Simulation summary

| compound | symmetry | case | method | remark | result |
|---|---|---|---|---|---|
| rubidium tin gallium fluoride RbSnGaF6 | P1 | - | PET-MAD-S 1.6 (machine-learned potential) | doubtful | formation energy -2.81 eV/atom |
| cadmium tin nitride CdSnN2 | I-42d | - | GGA-PBEsol | - | lowest optical phonon at the zone centre (negative if imaginary) 99.59 cm⁻¹ |
| TaCsAs2O8 | C2/m | under biaxial strain of +0.5% in the (010) plane | r²SCAN | - | volume 18.1 Å³/atom |
| Ti2WSiC4 | P3m1 | (11-20) slab, 4.8 Å thick layer | LDA | doubtful: it includes the strain energy of another functional's geometry | surface energy 2.29 J/m2 |
| copper indium scandium oxide Cu2InScO4 | P2/m | - | PET-OMAD-S (machine-learned potential) | without LO-TO splitting | highest zone-center phonon frequency 669 cm-1 |
| ML MoS2 channel with an a-Mg0.9Ba0.1O dielectric | - | - | r2SCAN with hybrid band edges | a learned potential made the glass; this method failed its lab check | electron barrier 3.234 eV; hole barrier 0.196 eV |
| PbSe2O5 | P21/c | - | r²SCAN | - | mean on site force constant (Pb) 78 N/m; mean on site force constant (Se) 516 N/m; mean on site force constant (O) 209 N/m |
| β′-MoO3 | P21/c | - | Boltzmann equation in the hybrid HSE06 | - | share of the lattice thermal conductivity that is tunnelling between modes at 300 K by the Boltzmann equation in HSE06 21.80 %; ratio of the best direction's lattice thermal conductivity to the worst's at 300 K by the Boltzmann equation in HSE06 2.44; lattice thermal conductivity in HSE06 at 300 K in the worst direction 3.08 W/(m K); mean width of the phonons, as a share of their frequency, at 300 K by the Boltzmann equation in HSE06 3.57 %; mean lattice thermal conductivity at 300 K by the Boltzmann equation in HSE06 4.74 W/(m K) |
| lanthanum copper gallium selenide La2CuGaSe5 | Cmc21 | Ga-on-La antisite defect, Wyckoff position 4a (0, 0.12, 0) | DD-RSH-CAM | further charges may be stable | transition level above valence band (0/-1) 1.42 eV; transition level below conduction band (0/-1) 0.19 eV |
| intermetallic La12Co5Zn | Immm | - | r²SCAN | - | states at the Fermi level per eV per atom of its element (La 5d) 0.64; states at the Fermi level per eV per atom of its element (La 4f) 0.069; states at the Fermi level per eV per atom of its element (Co 3d) 0.36; states at the Fermi level per eV per atom of its element (Zn 3d) 0.005 |
| strontium indium oxide Sr3InO | Pm-3m | under biaxial strain of +2% in the (001) plane | GGA-PBEsol | without LO-TO splitting | highest zone-center phonon frequency 269 cm-1 |
| Ba4AgF10 | R-3m | - | r²SCAN | - | formation energy -3.56 eV/atom |